{"formula": "hexagonal HfS2Te2W", "sg": "P-6m2", "xc": "LDA", "conventional cell volume (Z = 1) [Å³]": 132.0}